* CoS8Ti4 in C2/m: r2SCAN meta-GGA average interband ε2 from 800 to 2500 nm 12.0, average 700–1350 nm optical absorption per particle volume for a small spherical nanoparticle in water 6.2 μm² per μm³, average 400–700 nm optical absorption per particle volume for a small spherical nanoparticle in water 14.5 μm² per μm³
* AgAsPd5 in P4/mmm: r2SCAN meta-GGA average interband ε2 from 800 to 2500 nm 34.6, average 700–1350 nm optical absorption per particle volume for a small spherical nanoparticle in water 5.0 μm² per μm³, average 400–700 nm optical absorption per particle volume for a small spherical nanoparticle in water 18.1 μm² per μm³